ScHfAu6 (Pmm2, no. 25) was studied in DFT (r2SCAN), where its NN Au–Au separation equals 2.85 Å, its Hf–Au nearest-neighbor distance equals 2.87 Å and its Sc–Au nearest-neighbor distance equals 2.88 Å.
Within DFT (r2SCAN), La5MgIn6 (Immm, no. 71) is found to have an unscreened Drude plasma frequency ħω_p of 2.83 eV, a minimum unscreened plasma energy over polarizations of 2.32 eV, a lowest-energy plasmon of 11.45 eV, a plasmonic figure of merit −ε′/ε″ at 633 nm of 0.13, a solar absorptance at zero transmittance of 39 % and a visible light transmission (VLT) through a 10 nm film of 19 %.